DFT results

Compound	Space group	Case	Theory	Result
rhombohedral CdNi$_2$O$_4$	R$\bar{3}$m	double counting: following, bands: r2scan, kelvin: 600, wavelength: 5000	r²SCAN+DMFT at 600 K with no U on the anions	E$_g$ from paramagnetic DMFT optics 0.0 eV; 5000 nm optical reflectivity within DMFT 74 %; absorption coefficient at a wavelength of 5000 nm from dynamical mean-field theory 15.3 per μm; DMFT optical spectral weight below 0.5 eV relative to band theory 40 %; solar-weighted absorptance of a smooth, flat surface from dynamical mean-field theory 71 %; DMFT-calculated visible light transmission (VLT) through a 10 nm metal layer 51 %
Ti16Co13	I-43m	double counting: fixed, kelvin: 600, wavelength: 250	r²SCAN+DMFT at 600 K with a fixed double counting	E$_g$ from paramagnetic DMFT optics 0.0 eV; 250 nm optical reflectivity within DMFT 58 %; absorption coefficient at a wavelength of 250 nm from dynamical mean-field theory 134.4 per μm; DMFT optical spectral weight below 0.5 eV relative to band theory 106 %; solar absorptance α$_s$ of the smooth metallic surface (DMFT) 36 %; DMFT-calculated visible light transmission (VLT) through a 10 nm metal layer 15 %